Calculated properties

With DFT-r2SCAN, we obtain for monoclinic Au2Ba2Ga [C2/m, no. 12] a bare intraband plasma frequency ħω_p of 2.38 eV, an unscreened plasma energy (minimum over polarisation directions) of 1.74 eV, an energy of the lowest plasmon mode of 3.18 eV, a width of the transparent region above the plasmon frequency of 0.00 eV, a plasmonic figure of merit −ε′/ε″ at 633 nm of 0.71 and a solar-weighted absorptance of an optically thick sample of 41 %.
Calculations on an orthorhombic LiC(011)/tetragonal SnO2(100) stack, fit 3 with r2SCAN+rVV10 with HSE06 band edges yield a valence-band offset (LiC minus SnO2) of 0.388 eV and a conduction-band offset (LiC minus SnO2) of 2.18 eV.
With DFT-r2SCAN, we obtain for orthorhombic Al2S4Sr [Cccm, no. 66] an Al 3p PDOS per atom integrated over occupied states of 1.6, a S 3p PDOS per atom integrated over occupied states of 4.9 and a normalized first moment of the occupied S 3p projected density of states about the VBM of -1.67 eV.
With DFT-r2SCAN, we obtain for monoclinic HfMgN4Sc2 [P2/m, no. 10] a ΔH_f of -1.90 eV/atom.